| Compound | Space group | Case | Method | Remark | Result |
|---|---|---|---|---|---|
| Ca2Ru3CuGe4 | P-4m2 | - | r2SCAN meta-GGA | - | plasma frequency 3.14 eV; rms Fermi velocity 3.47 ×10⁵ m/s; resistivity times mean free path 18.3 ×10⁻¹⁶ Ω m²; lowest plasma frequency 2.38 eV; highest plasma frequency 3.45 eV; resistivity times mean free path along best axis 14.9 ×10⁻¹⁶ Ω m² |
| PtPdCoNi | Imma | - | DFT (PBEsol) | - | magnetic moment 0.85 μB per atom |
| KMgCl2F | P4/mmm | - | r2SCAN meta-GGA | - | electron density of states mass 0.42 m_e; effective density of conduction states at 300 K 6.9e+18 per cm³; distance to the next conduction band 0.88 eV; hole mass 1.6 m_e; hole density of states mass 2.2 m_e; effective density of valence states at 300 K 8.2e+19 per cm³ |
| BaB2Se6 | Cmce | - | HSE06 hybrid DFT | - | electronic permittivity 5.39; refractive index 2.32; birefringence 0.236; reflectance below the gap 0.158; electronic polarisability 32.8 Å³ per formula unit |
| TiFe4Ga3 | Pmmm | - | r2SCAN meta-GGA | - | interband ε2 (3 eV) 14; interband ε2 (5 eV) 9.4 |
| Mg3RhPd2In3 | P-62m | - | r2SCAN meta-GGA | metallic, and in good metals electrons carry most of the heat | bulk over shear modulus 3.06; longitudinal sound speed 4.15 km/s; transverse sound speed 1.98 km/s; mean sound speed 2.23 km/s; Debye temperature 251 K; minimum lattice thermal conductivity 0.65 W/(m K) |
| Bi5S8 | F-43m | - | r²SCAN+rVV10 | - | log moment slope with log volume 0.43; hydrostatic bulk modulus 36.5 GPa |
| NiPt3Si4 | P2_1/m | - | r2SCAN meta-GGA | without LO-TO splitting | highest zone-center phonon 440 cm⁻¹ |
| monoclinic As2Se3 (010) on chalcopyrite MgGeAs2 (001) | - | - | r²SCAN+rVV10 with HSE06 band edges | - | valence offset (film less substrate) -0.13 eV; conduction offset (film less substrate) 0.32 eV |
| NbO(AsO4) | P4/n | Mo on As's site | r²SCAN with HSE06 band edges | further charges may be stable | unpaired electrons (charge +1) 0.00; unpaired electrons (charge 0) 1 |
| BaCu2SnS4 | C2 | - | r2SCAN meta-GGA | signs depend on the cell's orientation | piezoelectric stress coefficient (e14) 0.17 C/m²; piezoelectric stress coefficient (e16) -0.12 C/m²; piezoelectric stress coefficient (e21) -0.15 C/m²; piezoelectric stress coefficient (e22) -0.15 C/m²; piezoelectric stress coefficient (e23) -0.07 C/m²; piezoelectric stress coefficient (e25) 0.20 C/m² |
| Sc4Zr3O12 | P-1 | at 600 K | r2SCAN meta-GGA | - | lattice thermal conductivity (a) 2.2 W/(m K); lattice thermal conductivity (b) 2.3 W/(m K); lattice thermal conductivity (c) 2.2 W/(m K) |
| Ba4Fe2PtO10 | Cmce | - | r²SCAN+U | - | shear modulus 43.4 GPa; Young's modulus 114 GPa; Poisson ratio 0.31; density 6.77 g/cm³; hydrostatic bulk modulus 102 GPa; universal anisotropy index 0.33 |
| chalcopyrite AgAlSe2 | I-42d | holes | r²SCAN + spin-orbit coupling | - | Seebeck coefficient at 300 K (doping 1e+18 per cm³) 575 μV/K; Seebeck coefficient at 300 K (doping 1e+19 per cm³) 383 μV/K; Seebeck coefficient at 300 K (doping 1e+20 per cm³) 224 μV/K; Seebeck coefficient at 300 K (doping 1e+21 per cm³) 115 μV/K |
| Zn3SiSe2F6 | P-3m1 | on the lattice of Zn3SiS2F6 | rev-vdW-DF2 | - | theoretical smallest direct gap 2.934 eV |
| MgAlSi | Pnma | - | r2SCAN meta-GGA | - | density 2.51 g/cm³; energy above competing phases 77 meV/atom; cohesive energy 3.35 eV/atom; states at Fermi level 0.24 per eV per atom |